{"compound": "HfTi2B6", "space_group": "C2/m", "method": "r²SCAN+rVV10", "cell volume V [Å³]": 161.5, "number of formula units Z": 2}
{"compound": "La4Ni3O10", "space_group": "Cmce", "method": "optB88-vdW", "cell volume V [Å³]": 828.9, "number of formula units Z": 4}